r2SCAN meta-GGA run on Ta₂ZrN [P4/nmm, tetragonal] finished: unit cell volume = 242.7 Å³, number of atoms in the cell = 16, volume per atom = 15.17 Å³
HSE06+D3(BJ) run on SnTaS₃Se [P3m1, trigonal] finished: unit cell volume = 122.0 Å³, number of formula units Z = 1
PBEsol+SOC run on TlP [Pm3̄m, cubic] finished: unit cell volume (Z = 1) = 42.26 Å³, volume per atom = 21.13 Å³
MACE-MPA-0 (machine-learned potential) run on Pd₂PTe₃ [P3̄m1, trigonal] finished: unit cell volume = 291.1 Å³, number of formula units Z = 2, volume per atom = 24.26 Å³
PET-OMat-S (machine-learned potential) run on WTaSi₄ [P4/mmm, tetragonal] finished: unit cell volume (Z = 1) = 85.16 Å³, volume per atom = 14.19 Å³
r2SCAN+rVV10 run on K3Au4Zn5 [P-3m1] finished: unit cell volume = 302.2 Å³, number of formula units Z = 1
r2SCAN+rVV10 run on SnAg₄Te₅ [I4/m, tetragonal] finished: unit cell volume = 507.6 Å³, number of atoms in the cell = 20, volume per atom = 25.38 Å³
r2SCAN+U run on ScCoSm₂O₆ [P2₁/c, monoclinic] finished: unit cell volume (Z = 2) = 230.8 Å³
PET-MAD-S 1.6 (machine-learned potential) run on TeSeO₆ [R3̄, rhombohedral] finished: unit cell volume (hexagonal axes) = 250.1 Å³, number of formula units Z = 3
SCAN run on WN₂ [P6̄m2, hexagonal] finished: unit cell volume = 28.51 Å³, number of atoms in the cell = 3
PBEsol+D3(BJ) run on Bi₅Cu₄U₂ [I4/mmm, tetragonal] (remark: not the ground state) finished: unit cell volume (Z = 2) = 464.6 Å³
DFT (PBEsol) run on IrMn₃ [I4/mmm, tetragonal] finished: unit cell volume = 182.3 Å³, number of atoms in the cell = 16